DFT results

Crystal & Symmetry & Theory & Result \\
\hline
CuAl$_{3}$Sb$_{2}$Te$_{2}$ & P$\bar{4}$m2 & r2SCAN & volume of the unit cell (8 atoms) 227.2 Å³ \\
Na2Zn3(SeO3)4 & C2/c & vdW-DF3-opt2 & unit cell volume (84 atoms) 1186 Å³; volume per atom 14.12 Å³ \\
Bi$_{16}$SiO$_{19}$(SO$_{3}$)$_{7}$ & P1 & HSE06 & cell volume V 937.0 Å³; number of atoms in the cell 64 \\
Mg$_{4}$ZnGa & P4/mmm & r²SCAN+rVV10 & unit cell volume (6 atoms) 116.6 Å³ \\
silicon tetraiodide & Pa$\bar{3}$ & HSE06 & unit-cell volume (Z = 8) 2180 Å³ \\
YPt$_{3}$P & I4mm & rev-vdW-DF2 & cell volume V 173.8 Å³; number of atoms in the cell 10; volume per atom 17.38 Å³ \\
lanthanum disilicate & C2/m & r2SCAN & unit cell volume (22 atoms) 322.9 Å³ \\
Pb$_{5}$Se$_{4}$Te & C2/m & PET-OMat-S (machine-learned potential) & conventional cell volume 621.0 Å³; number of atoms in the cell 20 \\
FeCo$_{4}$ & C2/m & PBEsol & volume of the conventional unit cell 105.6 Å³; number of atoms in the cell 10 \\
Pd$_{2}$Be$_{9}$Zn & P$\bar{4}$m2 & r2SCAN & cell volume 111.8 Å³; number of formula units Z 1; volume per atom 9.320 Å³ \\
BaMgCuAs2 & I-4m2 & OFR2 & conventional cell volume 222.5 Å³; number of atoms in the cell 10 \\
Ta$_{2}$NbS$_{6}$ & P6$_{3}$/mcm & PBE & volume of the conventional unit cell (18 atoms) 405.9 Å³ \\
Li2FeNiO4 & I-4m2 & PET-OMat-S (machine-learned potential) & conventional cell volume (16 atoms) 142.7 Å³; volume per atom 8.916 Å³ \\
HfTa2Sb & Cmcm & r²SCAN+rVV10 & unit cell volume (16 atoms) 315.2 Å³ \\
WGeSi & I4mm & PBE & unit cell volume (6 atoms) 87.80 Å³ \\
PtAg & P4/mmm & PET-MAD-S 1.6 (machine-learned potential) & conventional cell volume 32.38 Å³; number of atoms in the cell 2 \\
Sr$_{2}$CoPdIn$_{4}$ & Amm2 & r2SCAN & volume of the unit cell (16 atoms) 395.8 Å³ \\
LaCuSb$_{2}$ & P4/nmm & PET-MAD-S 1.6 (machine-learned potential) & cell volume 199.6 Å³; number of formula units Z 2 \\
Rh$_{6}$ZnPt & Cmmm & MACE-MPA-0 (machine-learned potential) & conventional cell volume 228.2 Å³; number of atoms in the cell 16; volume per atom 14.26 Å³ \\
Mg2CuAl & P4mm & EAM (force field) & unit cell volume (4 atoms) 73.41 Å³ \\
LaGaSbBi & C222$_{1}$ & PET-MAD-S 1.6 (machine-learned potential) & cell volume V 463.9 Å³; number of atoms in the cell 16 \\
AlGa$_{3}$N$_{3}$As & Cm & PBEsol & unit cell volume 218.1 Å³; number of formula units Z 2; volume per atom 13.63 Å³ \\
CuInSb & I4mm & rev-vdW-DF2 & unit cell volume 130.8 Å³; number of atoms in the cell 6 \\
BaCuBi & P63/mmc & r²SCAN+rVV10 & unit cell volume (6 atoms) 181.5 Å³ \\
K$_{6}$AsBi & P$\bar{6}$m2 & r2SCAN & volume of the unit cell (8 atoms) 330.2 Å³; volume per atom 41.28 Å³ \\
ZrTi$_{2}$MoZn$_{2}$ & Cmmm & r2SCAN & volume of the conventional unit cell 198.8 Å³; number of formula units Z 2 \\
HgCdAsBr & Pmma & r²SCAN+rVV10 & unit cell volume (16 atoms) 486.9 Å³ \\
LiBiO2 & R-3m & PBEsol & unit cell volume (hexagonal axes) 159.3 Å³; number of formula units Z 3 \\
Sn$_{4}$ZrSe$_{9}$Te & P3m1 & PBE+D3(BJ) & unit-cell volume 386.2 Å³; number of formula units Z 1; volume per atom 25.74 Å³ \\
In$_{3}$GaPAs$_{3}$ & Pm & PET-MAD-S 1.6+D3(BJ) (machine-learned potential) & conventional cell volume 414.2 Å³; number of formula units Z 2 \\
Ga2PSb & I-42d & PET-MAD-S 1.6 (machine-learned potential) & unit-cell volume 386.0 Å³; number of formula units Z 4 \\
Pt$_{2}$Ga$_{3}$ & P$\bar{3}$m1 & MACE-MPA-0 (machine-learned potential) & conventional cell volume (Z = 1) 83.65 Å³; volume per atom 16.73 Å³ \\